First-principles data

compound; symmetry; case; theory; remark; result
MgCa2As2; No. 36; native As interstitial (As_i); r2SCAN+rVV10 with HSE06 band edges; further charges may be stable; "E_ZPL (electron capture, initial charge +1) 1.07 eV; relaxation energy for electron capture in charge state +1 0.55 eV; peak emission energy Eem for electron capture at charge +1 (if radiative) 0.53 eV; free-to-bound emission linewidth at 300 K (electron capture in charge state +1) 0.41 eV"
AuPtNi; No. 107; -; r²SCAN; -; "avg. Bader charge (Ni) 0.46 e; avg. Bader charge (Pt) -0.28 e; avg. Bader charge (Au) -0.18 e"
Sc4SbTe3; No. 65; -; r2SCAN+rVV10; -; ρλ figure of merit along the worst transport axis 18.6 ×10⁻¹⁶ Ω m²
InMg2BaSi; No. 107; -; r²SCAN; -; bulk modulus B0 44 GPa
ThAg2K2S4; No. 12; -; r²SCAN; -; "lowest ω_opt(Γ) (< 0 if imaginary) 56.99 cm⁻¹; mean clamped-ion dielectric constant 4.957; mean long-wavelength refractive index 2.226"
Bi2Sr2Ba2S; No. 139; -; r2SCAN + SOC; The undoped crystal's own electrons and holes change the coefficient by 10 μV/K or more up to 10¹⁸ per cm³ at 600 K and up to 10¹⁹ at 900 K, and the second set's often at heavier doping and lower temperature too. Those values hang on the gap, and on giving electrons and holes the same relaxation time. r2SCAN usually makes a gap too narrow; "Seebeck coefficient along a at zero doping and T = 300 K -287 μV/K; Seebeck coefficient along a at zero doping and T = 600 K -118 μV/K; Seebeck coefficient along a at zero doping and T = 900 K -86 μV/K; Sc (undoped, 300 K) 554 μV/K; Sc (undoped, 600 K) 253 μV/K; Sc (undoped, 900 K) 175 μV/K"
Pd2Rh2La3Ge4; No. 71; -; r²SCAN; -; g(EF) 0.59 per eV per atom
Ni2Ca5As; No. 140; -; r²SCAN; -; "optical absorption per unit volume of a small spherical particle in water between 400 and 700 nm 21 μm²/μm³; optical absorption per unit volume of a small spherical particle in water between 700 and 1350 nm 9.7 μm²/μm³"
C3H7N2O4PS; No. 14; -; r2SCAN + SOC; -; "spin splitting ΔEVB 0.00 meV; valence-band spin-splitting strength αv 0.00 eV Å; spin splitting of the conduction band 0.00 meV; conduction-band spin-splitting constant α 0.00 eV Å"
monoclinic hafnia; No. 14; As atom occupying an O lattice site (As_O), site 4e, (x, y, z) = (0.43, 0.17, 0.66), μ limit with the lowest defect E_form; r2SCAN with HSE06 band edges; further charges may be stable; energy of defect formation with the Fermi level at the gap centre 4.21 eV
Ag2CuAl2; R-3m; -; PET-OMat-S (machine-learned potential); -; formation enthalpy -0.07 eV atom⁻¹
VBiSrO5; No. 2; absolute temperature 600 K; r²SCAN; -; "phonon thermal conductivity in the a direction inside one 100 nm grain 1.3 W m-1 K-1; κL along b in a single 100 nm grain 1.2 W m-1 K-1; single-grain lattice thermal conductivity κl (c axis, 100 nm grain) 1.5 W m-1 K-1"
Mo5Si3 on Si(111), with segregated P; -; -; r²SCAN; -; interfacial energy 1.13 J m⁻²
Ag3SbSe4; No. 31; Cr atom occupying a Sb lattice site (Cr_Sb), defect formation energy minimized over growth conditions; r2SCAN+rVV10 with HSE06 band edges; -; energy of defect formation with the Fermi level at the gap centre 1.25 eV
OsK2Br2Cl4; No. 12; -; r2SCAN+rVV10; -; magnitude of the Os spin magnetic moment with spin-orbit coupling 1.09 Bohr magnetons
AgTiTeO6; C2/c; at 300 K; r²SCAN; -; "median velocity of phonons carrying heat along the worst-conducting direction 1.4 km s⁻¹; median relaxation time τ of the heat carriers in the most thermally resistive direction 16 ps"